DFT results

Formula  Space group  Functional  Pressure coefficient of the highest-frequency mode [cm-1/GPa]  Grüneisen constant of the highest-frequency vibration  Lowest mode gamma of vibrations at 50 cm-1 or higher  Bulk modulus [GPa]
Ce2MnN3  Immm  DFT-r2SCAN  7.6  1.75  0.97  156
Zr2Ag  I4/mmm  DFT-r2SCAN  2.5  1.34  0.9  107
ordered MgTe0.8Se0.2  P3m1  r²SCAN+rVV10  8.1  1.03  -1.2  40
MnC4N6  P42/mnm  DFT-r2SCAN  4.3  0.03  -2.3  18